At the r2SCAN level, a (31$\bar{2}$) slab of Au$_5$Cu$_2$ in C2/c shows a surface formation energy of 1.00 J/m2. At the r2SCAN level, a (110) slab of NbRu$_2$Y in Fm$\bar{3}$m shows a surface formation energy of 1.84 J/m2. According to PBEsol, a (111) slab of Hf$_6$In$_2$S in Fm$\bar{3}$m (thickness t = 5.3 Å) has a surface formation energy of 1.98 J/m2. According to PBEsol, the (10-11) surface of YFe6Si6 in P6/mmm (11.1 Å film) has a surface formation energy of 2.25 J/m2. At the r2SCAN level, the (010) surface of La2Pd3Ga2 in Cmcm shows a surface formation energy of 1.07 J/m2. According to r2SCAN, a (001) slab of monoclinic double perovskite CaMoO$_6$Sr$_2$ has a surface formation energy of 1.02 J/m2. According to r2SCAN, a (110) slab of NTaZr in P4/nmm has a surface formation energy of 2.06 J/m2. At the PBEsol level, a (061) slab of HfIn in Cmcm shows a surface formation energy of 1.35 J/m2. At the r2SCAN level, the (111) surface of Pd5InAl2 in Cmmm (remark: perhaps lowered by a distortion) shows a surface formation energy of 1.38 J/m2. At the r2SCAN+rVV10 level, a (10$\bar{1}$0) slab of SSn$_3$Te$_2$ in P$\bar{3}$m1 shows a surface formation energy of 0.35 J/m2. According to r2SCAN, a (001) slab of GaSn$_2$Ta$_5$ in I4/mcm has a surface formation energy of 1.95 J/m2. According to r2SCAN, the (010) surface of Hf5ZrN5 in C2/m has a surface formation energy of 1.68 J/m2. At the r2SCAN level, a (110) slab of BeRe$_2$ in I4/mcm shows a surface formation energy of 3.99 J/m2. According to r2SCAN, a (110) slab of rock salt tantalum(IV) carbide in Fm$\bar{3}$m (outermost layer a half layer of TaC, subsurface TaC) has a surface formation energy of 2.53 J/m2. Measurements on TaC (phase not stated) find a mean surface energy of 1.29 J/m² (1373 K). According to BEEF-vdW, a (11$\bar{2}$0) slab of CoGe$_4$Pt in R$\bar{3}$m (thickness t = 6.1 Å) (remark: doubtful: it includes the strain energy of another functional's geometry) has a surface formation energy of 0.86 J/m2. According to r2SCAN, the (130) surface of Be4SiN4 in Cm (remark: may be polar) has a surface formation energy of 2.57 J/m2. According to r2SCAN, the (20-1) surface of In16SnSe8S15 in Cm (remark: perhaps lowered by a distortion) has a surface formation energy of 0.33 J/m2. At the PBEsol level, a (112) slab of As$_4$Y$_2$Zn in P$\bar{4}$m2 shows a surface formation energy of 0.91 J/m2. According to r2SCAN+SOC, a (110) slab of Bi$_2$CdSn in I$\bar{4}$2d (thickness t = 4.7 Å) (remark: doubtful: it includes the strain energy of another functional's geometry) has a surface formation energy of 0.30 J/m2. At the r2SCAN level, a (11$\bar{2}$2) slab of Hf$_2$Sb$_3$Sc$_3$ in P6$_3$/mcm shows a surface formation energy of 1.27 J/m2. According to r2SCAN, a (201) slab of perovskite CaNbO$_3$ (remark: perhaps lowered by a distortion) has a surface formation energy of 1.29 J/m2. According to r2SCAN, a (111) slab of Al$_3$FGe$_3$O$_{12}$Tl$_4$ in P$\bar{4}$3n (remark: may be polar) has a surface formation energy of 1.18 J/m2. At the r2SCAN+rVV10 level, a (10$\bar{1}$6) slab of Br$_2$NiPtS$_2$ in P$\bar{3}$m1 shows a surface formation energy of 0.54 J/m2. According to r2SCAN, a (110) slab of Al$_2$Ir in Fm$\bar{3}$m has a surface formation energy of 1.58 J/m2.